Computed values

[r²SCANh] Lu5Si3 (P63/mcm, hexagonal): unit cell volume = 357.8 Å³, number of atoms in the cell = 16
[DFT (PBEsol)] Ga4Ta2Sc (I4/mmm, tetragonal): unit cell volume (14 atoms) = 235.8 Å³, volume per atom = 16.84 Å³
[PET-OMat-S (machine-learned potential)] Zn4CuLi3Pd4Ba4 (R3m, rhombohedral): unit cell volume (hexagonal axes) = 1189 Å³, number of formula units Z = 3
[MACE-MPA-0 (machine-learned potential)] Ni3Mn3Y5Mg (Imm2, orthorhombic): unit cell volume (Z = 2) = 488.0 Å³, volume per atom = 20.33 Å³
[DFT (r2SCAN)] W2Ta (P-3m1, trigonal): unit cell volume (3 atoms) = 49.38 Å³
[DFT (r2SCAN)] Ti2HfGeO8 (P2/m, monoclinic): unit cell volume (Z = 1) = 127.9 Å³
[MACE-MPA-0 (machine-learned potential)] ZrHfSnPbO6 (F-43m, cubic): unit cell volume (40 atoms) = 581.2 Å³
[PBE+D3] stibiocolumbite (NbSbO4): unit cell volume (Z = 4) = 326.9 Å³, volume per atom = 13.62 Å³
[r²SCAN+U] Ni2Tl2O5 (P4/mmm, tetragonal): unit cell volume = 109.0 Å³, number of formula units Z = 1
[MACE-MPA-0 (machine-learned potential)] SnZrCaPbO6 (F-43m, cubic): unit cell volume (Z = 4) = 567.0 Å³
[DFT (PBEsol)] CoSi2 (P4/mmm, tetragonal): unit cell volume (Z = 1) = 36.94 Å³, volume per atom = 12.31 Å³
[hybrid DFT (HSE06)] SnPtO4 (I41md, tetragonal): unit cell volume (24 atoms) = 272.4 Å³, volume per atom = 11.35 Å³